Computed values

Al$_3$Ge$_2$MnZr$_3$ in P$\bar{6}$2m, no. 189 by r2SCAN => electronic DOS at the Fermi energy 0.40 per eV per atom